First-principles data

RhRb<sub>2</sub>Br<sub>2</sub>Cl<sub>4</sub> (I4/mmm) / r²SCAN+rVV10 / electric field gradient (EFG) V<sub>zz</sub> at bromine nuclei 39.5 ×10²¹ V/m² / Br quadrupolar asymmetry parameter η<sub>Q</sub> 0.00 / magnitude of e²qQ/h at the Br site 295 MHz / highest-frequency Br NQR line 147 MHz / electric field gradient (EFG) V<sub>zz</sub> at chlorine nuclei 20.2 ×10²¹ V/m² / Cl quadrupolar asymmetry parameter η<sub>Q</sub> 0.14
AlCuPdSr (R3m) / r2SCAN / electric field gradient (EFG) V<sub>zz</sub> at aluminum nuclei 4.10 ×10²¹ V/m² / Al quadrupolar asymmetry parameter η<sub>Q</sub> 0.00 / magnitude of e²qQ/h at the Al site 14.5 MHz / highest-frequency Al NQR line 4.36 MHz
Nb<sub>2</sub>SnF<sub>11</sub> (Ibam) / r2SCAN / electric field gradient (EFG) V<sub>zz</sub> at tin nuclei -1.39 ×10²¹ V/m² / Sn quadrupolar asymmetry parameter η<sub>Q</sub> 0.18 / electric field gradient (EFG) V<sub>zz</sub> at niobium nuclei -8.04 ×10²¹ V/m² / Nb quadrupolar asymmetry parameter η<sub>Q</sub> 0.89 / magnitude of e²qQ/h at the Nb site 62.2 MHz / highest-frequency Nb NQR line 9.67 MHz
AuPd<sub>2</sub>Ba (R-3m) / r2SCAN / electric field gradient (EFG) V<sub>zz</sub> at barium nuclei -11.0 ×10²¹ V/m² / Ba quadrupolar asymmetry parameter η<sub>Q</sub> 0.00 / magnitude of e²qQ/h at the Ba site 62.7 MHz / highest-frequency Ba NQR line 31.3 MHz / electric field gradient (EFG) V<sub>zz</sub> at palladium nuclei 13.0 ×10²¹ V/m² / Pd quadrupolar asymmetry parameter η<sub>Q</sub> 0.00
LiKSi<sub>2</sub>O<sub>5</sub> (P2<sub>1</sub>) / r2SCAN / electric field gradient (EFG) V<sub>zz</sub> at potassium nuclei -1.93 ×10²¹ V/m² / K quadrupolar asymmetry parameter η<sub>Q</sub> 0.64 / magnitude of e²qQ/h at the K site 2.81 MHz / highest-frequency K NQR line 1.50 MHz / electric field gradient (EFG) V<sub>zz</sub> at lithium nuclei 0.20 ×10²¹ V/m² / Li quadrupolar asymmetry parameter η<sub>Q</sub> 0.63
In<sub>2</sub>RaF<sub>8</sub> (C2/m) / r2SCAN / electric field gradient (EFG) V<sub>zz</sub> at radium nuclei 5.33 ×10²¹ V/m² / Ra quadrupolar asymmetry parameter η<sub>Q</sub> 0.21 / electric field gradient (EFG) V<sub>zz</sub> at indium nuclei 2.36 ×10²¹ V/m² / In quadrupolar asymmetry parameter η<sub>Q</sub> 0.58 / magnitude of e²qQ/h at the In site 44.0 MHz / highest-frequency In NQR line 7.13 MHz
VTlRbI<sub>6</sub> (P312) / r²SCAN+U+rVV10 / electric field gradient (EFG) V<sub>zz</sub> at rubidium nuclei -1.99 ×10²¹ V/m² / Rb quadrupolar asymmetry parameter η<sub>Q</sub> 0.02 / magnitude of e²qQ/h at the Rb site 6.41 MHz / highest-frequency Rb NQR line 3.20 MHz / electric field gradient (EFG) V<sub>zz</sub> at thallium nuclei 1.50 ×10²¹ V/m² / Tl quadrupolar asymmetry parameter η<sub>Q</sub> 0.25
Au<sub>3</sub>Ag<sub>8</sub>Pd (P2/m) / r2SCAN / electric field gradient (EFG) V<sub>zz</sub> at palladium nuclei -1.34 ×10²¹ V/m² / Pd quadrupolar asymmetry parameter η<sub>Q</sub> 0.45 / magnitude of e²qQ/h at the Pd site 21.4 MHz / highest-frequency Pd NQR line 6.18 MHz
Ga<sub>3</sub>NiLa<sub>3</sub>Ge<sub>2</sub> (P-62m) / r2SCAN / electric field gradient (EFG) V<sub>zz</sub> at germanium nuclei -15.6 ×10²¹ V/m² / Ge quadrupolar asymmetry parameter η<sub>Q</sub> 0.00 / magnitude of e²qQ/h at the Ge site 73.9 MHz / highest-frequency Ge NQR line 12.3 MHz
LaPTe (P2<sub>1</sub>/m) / r²SCAN+rVV10 / electric field gradient (EFG) V<sub>zz</sub> at lanthanum nuclei -6.78 ×10²¹ V/m² / La quadrupolar asymmetry parameter η<sub>Q</sub> 0.55 / magnitude of e²qQ/h at the La site 33.8 MHz / highest-frequency La NQR line 7.00 MHz / electric field gradient (EFG) V<sub>zz</sub> at phosphorus nuclei -12.0 ×10²¹ V/m² / P quadrupolar asymmetry parameter η<sub>Q</sub> 0.93
SrZnO2 (R-3m) / r2SCAN / electric field gradient (EFG) V<sub>zz</sub> at strontium nuclei 4.96 ×10²¹ V/m² / Sr quadrupolar asymmetry parameter η<sub>Q</sub> 0.00 / magnitude of e²qQ/h at the Sr site 36.6 MHz / highest-frequency Sr NQR line 6.10 MHz / electric field gradient (EFG) V<sub>zz</sub> at zinc nuclei -21.6 ×10²¹ V/m² / Zn quadrupolar asymmetry parameter η<sub>Q</sub> 0.00
ScMg2TiCu4 (P4/mmm) / r2SCAN / electric field gradient (EFG) V<sub>zz</sub> at scandium nuclei -0.22 ×10²¹ V/m² / Sc quadrupolar asymmetry parameter η<sub>Q</sub> 0.00 / magnitude of e²qQ/h at the Sc site 1.19 MHz / highest-frequency Sc NQR line 0.255 MHz / electric field gradient (EFG) V<sub>zz</sub> at titanium nuclei 0.18 ×10²¹ V/m² / Ti quadrupolar asymmetry parameter η<sub>Q</sub> 0.00
YMnFe4 (F-43m, no. 216) / r2SCAN / electric field gradient (EFG) V<sub>zz</sub> at yttrium nuclei 0.00 ×10²¹ V/m² / electric field gradient (EFG) V<sub>zz</sub> at manganese nuclei 0.00 ×10²¹ V/m² / electric field gradient (EFG) V<sub>zz</sub> at iron nuclei -6.88 ×10²¹ V/m² / Fe quadrupolar asymmetry parameter η<sub>Q</sub> 0.00
CuAg<sub>2</sub>TeSe<sub>4</sub> (I-4) / r²SCAN+rVV10 / electric field gradient (EFG) V<sub>zz</sub> at selenium nuclei 33.2 ×10²¹ V/m² / Se quadrupolar asymmetry parameter η<sub>Q</sub> 0.06
Mg2Ru5B4 (Pbam) / r2SCAN / electric field gradient (EFG) V<sub>zz</sub> at magnesium nuclei 1.43 ×10²¹ V/m² / Mg quadrupolar asymmetry parameter η<sub>Q</sub> 0.67 / magnitude of e²qQ/h at the Mg site 6.89 MHz / highest-frequency Mg NQR line 1.92 MHz
BaLa4Se5 (C2/m) / r²SCAN+rVV10 / electric field gradient (EFG) V<sub>zz</sub> at barium nuclei 2.35 ×10²¹ V/m² / Ba quadrupolar asymmetry parameter η<sub>Q</sub> 0.21 / magnitude of e²qQ/h at the Ba site 13.4 MHz / highest-frequency Ba NQR line 6.75 MHz
Mg2Pd2Pt4B (I4/mmm) / r2SCAN / electric field gradient (EFG) V<sub>zz</sub> at boron nuclei 0.55 ×10²¹ V/m² / B quadrupolar asymmetry parameter η<sub>Q</sub> 0.00 / magnitude of e²qQ/h at the B site 0.544 MHz / highest-frequency B NQR line 0.272 MHz
Ag<sub>3</sub>Sr<sub>2</sub> (Immm) / r2SCAN / electric field gradient (EFG) V<sub>zz</sub> at strontium nuclei 2.33 ×10²¹ V/m² / Sr quadrupolar asymmetry parameter η<sub>Q</sub> 0.83 / magnitude of e²qQ/h at the Sr site 17.2 MHz / highest-frequency Sr NQR line 2.70 MHz
Sn<sub>6</sub>YSr<sub>3</sub> (R-3c) / r2SCAN / electric field gradient (EFG) V<sub>zz</sub> at tin nuclei 10.2 ×10²¹ V/m² / Sn quadrupolar asymmetry parameter η<sub>Q</sub> 0.50
InSr<sub>2</sub>SbS<sub>5</sub> (Cmc2<sub>1</sub>) / r²SCAN+rVV10 / electric field gradient (EFG) V<sub>zz</sub> at indium nuclei 8.31 ×10²¹ V/m² / In quadrupolar asymmetry parameter η<sub>Q</sub> 0.68 / magnitude of e²qQ/h at the In site 155 MHz / highest-frequency In NQR line 24.9 MHz / electric field gradient (EFG) V<sub>zz</sub> at antimony nuclei -14.8 ×10²¹ V/m² / Sb quadrupolar asymmetry parameter η<sub>Q</sub> 0.05
C<sub>12</sub>H<sub>12</sub>N<sub>2</sub>O<sub>2</sub>S<sub>2</sub>Zn (Fdd2) / r²SCAN+rVV10 / electric field gradient (EFG) V<sub>zz</sub> at sulfur nuclei 19.0 ×10²¹ V/m² / S quadrupolar asymmetry parameter η<sub>Q</sub> 0.06 / magnitude of e²qQ/h at the S site 31.8 MHz / highest-frequency S NQR line 15.9 MHz
NiYSiN (P4/nmm) / r2SCAN / electric field gradient (EFG) V<sub>zz</sub> at silicon nuclei -1.54 ×10²¹ V/m² / Si quadrupolar asymmetry parameter η<sub>Q</sub> 0.00 / electric field gradient (EFG) V<sub>zz</sub> at nitrogen nuclei -1.14 ×10²¹ V/m² / N quadrupolar asymmetry parameter η<sub>Q</sub> 0.00 / magnitude of e²qQ/h at the N site 0.562 MHz / highest-frequency N NQR line 0.421 MHz
InSc<sub>7</sub>S<sub>5</sub> (Cmcm) / r2SCAN / electric field gradient (EFG) V<sub>zz</sub> at indium nuclei 8.25 ×10²¹ V/m² / In quadrupolar asymmetry parameter η<sub>Q</sub> 0.04 / magnitude of e²qQ/h at the In site 154 MHz / highest-frequency In NQR line 25.7 MHz
FeNi2PtN (P4/mmm) / r2SCAN / electric field gradient (EFG) V<sub>zz</sub> at iron nuclei -5.15 ×10²¹ V/m² / Fe quadrupolar asymmetry parameter η<sub>Q</sub> 0.00 / electric field gradient (EFG) V<sub>zz</sub> at nickel nuclei -0.74 ×10²¹ V/m² / Ni quadrupolar asymmetry parameter η<sub>Q</sub> 0.57 / magnitude of e²qQ/h at the Ni site 2.90 MHz / highest-frequency Ni NQR line 1.53 MHz
Sc8Ge3Se4S (R-3m) / r2SCAN / electric field gradient (EFG) V<sub>zz</sub> at germanium nuclei 0.54 ×10²¹ V/m² / Ge quadrupolar asymmetry parameter η<sub>Q</sub> 0.16 / magnitude of e²qQ/h at the Ge site 2.54 MHz / highest-frequency Ge NQR line 0.422 MHz / electric field gradient (EFG) V<sub>zz</sub> at sulfur nuclei 0.60 ×10²¹ V/m² / S quadrupolar asymmetry parameter η<sub>Q</sub> 0.00
Dy<sub>4</sub>Si<sub>2</sub>O<sub>7</sub>S<sub>3</sub> (I4<sub>1</sub>/amd) / r2SCAN / electric field gradient (EFG) V<sub>zz</sub> at silicon nuclei 2.72 ×10²¹ V/m² / Si quadrupolar asymmetry parameter η<sub>Q</sub> 0.97
AlCoY<sub>4</sub> (F-43m) / r2SCAN / electric field gradient (EFG) V<sub>zz</sub> at cobalt nuclei 4.62 ×10²¹ V/m² / Co quadrupolar asymmetry parameter η<sub>Q</sub> 0.00 / magnitude of e²qQ/h at the Co site 46.9 MHz / highest-frequency Co NQR line 10.1 MHz / electric field gradient (EFG) V<sub>zz</sub> at aluminum nuclei 1.07 ×10²¹ V/m² / Al quadrupolar asymmetry parameter η<sub>Q</sub> 0.00
TaFr<sub>2</sub>Br<sub>6</sub> (Fm-3m) / r²SCAN+rVV10 / electric field gradient (EFG) V<sub>zz</sub> at bromine nuclei 18.1 ×10²¹ V/m² / Br quadrupolar asymmetry parameter η<sub>Q</sub> 0.31 / magnitude of e²qQ/h at the Br site 135 MHz / highest-frequency Br NQR line 68.7 MHz
Cs2As2OF10 (P21/m) / r2SCAN / electric field gradient (EFG) V<sub>zz</sub> at cesium nuclei 2.60 ×10²¹ V/m² / Cs quadrupolar asymmetry parameter η<sub>Q</sub> 0.66 / magnitude of e²qQ/h at the Cs site 0.216 MHz / highest-frequency Cs NQR line 0.044 MHz / electric field gradient (EFG) V<sub>zz</sub> at oxygen nuclei 16.0 ×10²¹ V/m² / O quadrupolar asymmetry parameter η<sub>Q</sub> 0.60
V6GaSn (Pm-3) / r2SCAN / electric field gradient (EFG) V<sub>zz</sub> at vanadium nuclei -1.58 ×10²¹ V/m² / V quadrupolar asymmetry parameter η<sub>Q</sub> 0.66 / magnitude of e²qQ/h at the V site 1.99 MHz / highest-frequency V NQR line 0.406 MHz / electric field gradient (EFG) V<sub>zz</sub> at gallium nuclei 1.17 ×10²¹ V/m² / Ga quadrupolar asymmetry parameter η<sub>Q</sub> 0.00
TcNaRbBr<sub>6</sub> (P-31c) / r²SCAN+rVV10 / electric field gradient (EFG) V<sub>zz</sub> at rubidium nuclei -1.26 ×10²¹ V/m² / Rb quadrupolar asymmetry parameter η<sub>Q</sub> 0.00 / magnitude of e²qQ/h at the Rb site 4.06 MHz / highest-frequency Rb NQR line 2.03 MHz / electric field gradient (EFG) V<sub>zz</sub> at sodium nuclei 0.32 ×10²¹ V/m² / Na quadrupolar asymmetry parameter η<sub>Q</sub> 0.01
Y(CO3)2 (I-42d) / r2SCAN / electric field gradient (EFG) V<sub>zz</sub> at yttrium nuclei -5.82 ×10²¹ V/m² / Y quadrupolar asymmetry parameter η<sub>Q</sub> 0.00 / electric field gradient (EFG) V<sub>zz</sub> at carbon nuclei 2.67 ×10²¹ V/m² / C quadrupolar asymmetry parameter η<sub>Q</sub> 0.05